Calculated properties

- monoclinic BiSb₃Te₆ [Cm]: HSE06 + spin-orbit coupling effective mass of holes mh along the highest-mass direction 0.29 m₀, hole density-of-states effective mass 0.49 m₀, effective density of states in the valence band at 300 K 8.7e+18 per cm³